Computed values

According to r²SCAN + SOC, Hf2CoAl3 [P63/mmc] has an orbital moment per Co atom (M ∥ c) of 0.107 μ_B and a cobalt orbital moment m_orb for S ∥ a of 0.074 μ_B. At the r²SCAN + SOC level, monoclinic Cr2 Mo2 V3 [C2/m] shows a m_orb(Mo) for M ∥ b of -0.005 μ_B. At the r²SCAN + SOC level, Zr3VFe8 [R3m] shows an orbital moment per V atom (M ∥ c) of -0.062 μ_B and a vanadium orbital moment m_orb for S ∥ a of -0.052 μ_B. At the r²SCAN + SOC level, orthorhombic Cu1 Ni2 Pt2 [Immm] shows a platinum orbital moment m_orb for S ∥ a of 0.090 μ_B. According to r²SCAN + SOC, hexagonal Te2 V1 Zr6 [P-62m] has an orbital moment per V atom (M ∥ c) of -0.032 μ_B and a vanadium orbital moment m_orb for S ∥ a of -0.033 μ_B. According to r²SCAN + SOC, ZrTaCr [Imma] has a chromium orbital moment m_orb for S ∥ a of -0.102 μ_B and an orbital moment per Cr atom (M ∥ c) of -0.061 μ_B. According to r²SCAN + SOC, orthorhombic Co1 P2 V1 [Pmc21] has a vanadium orbital moment m_orb for S ∥ a of -0.002 μ_B, a cobalt orbital moment m_orb for S ∥ a of 0.004 μ_B, a m_orb(V) for M ∥ b of -0.002 μ_B and a m_orb(Co) for M ∥ b of 0.004 μ_B. According to r²SCAN + SOC, La2NiRh4P3 [P-4m2] has an orbital moment per Ni atom (M ∥ c) of 0.046 μ_B and a nickel orbital moment m_orb for S ∥ a of 0.067 μ_B. At the r²SCAN + SOC level, hexagonal Cr3 Cs1 Se3 [P63/m] shows a selenium orbital moment m_orb for S ∥ a of -0.001 μ_B. According to r²SCAN + SOC, Ca2MnIr4P3 [P-4m2] has an orbital moment per Mn atom (M ∥ c) of 0.049 μ_B. According to r²SCAN + SOC, VCr2Rh9 [P4/mmm] has an orbital moment per V atom (M ∥ c) of -0.001 μ_B and a vanadium orbital moment m_orb for S ∥ a of -0.007 μ_B. At the r²SCAN + SOC level, Co5PdS8 [F-43m] shows a palladium orbital moment m_orb for S ∥ a of 0.023 μ_B.